Crystal	Symmetry	Theory	Result
CaZnAl	Imma	r²SCAN+SOC	volume of the conventional unit cell (12 atoms) 242.6 Å³
ZrIrAl₅	P4/mmm	DFT (r2SCAN)	volume of the conventional unit cell 118.9 Å³; number of formula units Z 1
SnGe	C2/m	PET-OMat-S (machine-learned potential)	volume of the conventional unit cell (16 atoms) 479.1 Å³
RuCuTi2	Fm-3m	PET-OMAD-S (machine-learned potential)	volume of the conventional unit cell 225.7 Å³; number of atoms in the cell 16; volume per atom 14.11 Å³
LaCeO₂Te	I4mm	MACE-MPA-0 (machine-learned potential)	volume of the conventional unit cell 217.2 Å³; number of atoms in the cell 10
Zr₂PbSiO₈	I4̄	DFT (PBE)	volume of the conventional unit cell 271.8 Å³; number of formula units Z 2
copper (Cu)	Im3̄m	DFT (LDA)	volume of the conventional unit cell (2 atoms) 22.06 Å³
Ag₂HgSnS₂TeSe	Cm	HISS+SOC	volume of the conventional unit cell (16 atoms) 438.1 Å³; volume per atom 27.38 Å³
palladium (Pd)	-	SevenNet-l3i5 (machine-learned potential)	volume of the conventional unit cell (4 atoms) 61.85 Å³
Y2Ni3B6	Cmmm	DFT (r2SCAN)	volume of the conventional unit cell 230.6 Å³; number of atoms in the cell 22
ZnY₃N	Pm3̄m	DFT (r2SCAN)	volume of the conventional unit cell (5 atoms) 108.1 Å³
TiTaSiGe	Pmm2	PET-OMat-S (machine-learned potential)	volume of the conventional unit cell 129.2 Å³; number of atoms in the cell 8
Li₂Hg₂Te₃	I4̄m2	r²SCAN+rVV10	volume of the conventional unit cell (14 atoms) 415.2 Å³
ScInAlN3	P3m1	DFT (PBE)	volume of the conventional unit cell 66.36 Å³; number of atoms in the cell 6
InPS₂Se₂	C2	DFT (r2SCAN)	volume of the conventional unit cell 323.9 Å³; number of atoms in the cell 12
Y₂MnNi₄Sb₃	P4̄m2	DFT (PBEsol)	volume of the conventional unit cell (10 atoms) 176.3 Å³
perfluoromethane (CF₄)	Cmc2₁	PBEsol+D3	volume of the conventional unit cell (Z = 4) 237.6 Å³
ZnInGeAs3	Cm	DFT (r2SCAN)	volume of the conventional unit cell (12 atoms) 293.7 Å³; volume per atom 24.47 Å³
Pt₂HfAl	P6₃/mmc	DFT (r2SCAN)	volume of the conventional unit cell (8 atoms) 135.4 Å³
hcp Al	P63/mmc	DFT (PBEsol)	volume of the conventional unit cell (2 atoms) 32.63 Å³; volume per atom 16.31 Å³
Zn₂SbBr	P3m1	DFT (LDA)	volume of the conventional unit cell 108.5 Å³; number of atoms in the cell 4
cesium metaniobate (CsNbO₃)	R3m	vdW-DF2	volume of the conventional unit cell (hexagonal axes) 251.9 Å³; number of formula units Z 3
bismuthyl fluoride (BiOF)	Pnma	DFT (r2SCAN)	volume of the conventional unit cell 174.8 Å³; number of atoms in the cell 12
Nb₃VRu₄	P4/mmm	DFT (r2SCAN)	volume of the conventional unit cell 121.7 Å³; number of formula units Z 1